Calculated properties

Compound, Space group, Method, Remark, top zone-centre optical mode [1/cm]
Er2SiO4S, Cmce, r²SCAN, without LO-TO splitting, 991